{"compound": "uranyl dichloride", "space_group": "Pnma", "method": "r2SCAN+U", "E_f [eV per atom]": -2.53, "experiment": "formation enthalpy -1243.9 kJ/mol (298.15 K)"}
{"compound": "Ti2CH", "space_group": "R-3m", "method": "PBE", "E_f [eV per atom]": -0.69}
{"compound": "C2H5SCl", "space_group": "P21", "method": "r2SCAN+D4", "E_f [eV per atom]": -0.19}
{"compound": "strontium magnesium hydride SrMgH4", "space_group": "Cmc21", "method": "r2SCAN", "E_f [eV per atom]": -0.49}
{"compound": "Os2TaIn intermetallic", "space_group": "Fm-3m", "method": "r2SCAN", "E_f [eV per atom]": -0.15}
{"compound": "hafnium tungsten molybdenum carbide HfWMoC2", "space_group": "R3m", "method": "optB88-vdW", "remark": "doubtful: it includes the strain energy of another functional's geometry", "E_f [eV per atom]": -0.25}
{"compound": "potassium copper iron oxide KCuFe2O4", "space_group": "C2", "method": "r2SCAN", "E_f [eV per atom]": -1.49}
{"compound": "BeSiSb2", "space_group": "P-4m2", "method": "r2SCAN", "E_f [eV per atom]": 0.04}
{"compound": "cadmium silver sulfide CdAg2S2", "space_group": "P-3m1", "method": "r2SCAN", "remark": "doubtful: it includes the strain energy of another functional's geometry", "E_f [eV per atom]": -0.30}
{"compound": "tristrontium tungstate", "space_group": "Fm-3m", "method": "HSE06", "E_f [eV per atom]": -2.64}
{"compound": "ytterbium nickel silicide Yb2NiSi", "space_group": "R3m", "method": "PBE", "E_f [eV per atom]": -0.47}
{"compound": "CaLaB2N2", "space_group": "Amm2", "method": "r2SCAN", "E_f [eV per atom]": -1.09}
{"compound": "manganese cobalt beryllium silicide Mn2Co13Be3Si2", "space_group": "I4/mmm", "method": "r2SCAN", "E_f [eV per atom]": -0.23}
{"compound": "cesium zinc oxide Cs2ZnO2", "space_group": "C2/m", "method": "r2SCAN", "E_f [eV per atom]": -1.41}
{"compound": "BaTeS", "space_group": "Cmcm", "method": "PBE", "E_f [eV per atom]": -1.33}
{"compound": "MoRhAl2", "space_group": "P4/mmm", "method": "MACE-MPA-0 (machine-learned potential)", "E_f [eV per atom]": -0.51}
{"compound": "LuPaRh2", "space_group": "Fm-3m", "method": "r2SCAN", "E_f [eV per atom]": -0.73}
{"compound": "molybdenum rhenium selenide MoReSe4", "space_group": "Cm", "system": "2D form, 1-layer", "method": "r2SCAN", "remark": "doubtful: it includes the strain energy of another functional's geometry", "E_f [eV per atom]": -0.43}
{"compound": "sodium hydrogen fluoride", "space_group": "R-3m", "method": "r2SCAN+rVV10", "E_f [eV per atom]": -2.41, "experiment": "formation enthalpy -216.6 kcal/mol (298 K)"}
{"compound": "cubic RbBH4", "space_group": "F-43m", "method": "r2SCAN", "E_f [eV per atom]": -0.45, "experiment": "RbBH4 (Fm-3m): formation enthalpy -246 kJ/mol, or -0.425 eV/atom (298 K)"}
{"compound": "potassium tetraiodoaurate(III)", "space_group": "I4/mcm", "method": "r2SCAN+rVV10", "E_f [eV per atom]": -0.56}
{"compound": "Zn3Ge2Te5", "space_group": "P3m1", "method": "r2SCAN+rVV10", "E_f [eV per atom]": -0.31}
{"compound": "lanthanum bismuth telluride LaBiTe", "space_group": "P4/nmm", "method": "r2SCAN", "E_f [eV per atom]": -1.42}
{"compound": "PaNiGa2 intermetallic", "space_group": "Cmcm", "method": "r2SCAN", "E_f [eV per atom]": -0.43}